r2SCANh gives Al₃GaInP₆Sc (#143) a cell volume V (Z = 1) of 265.8 Å³ and a volume per atom of 22.15 Å³.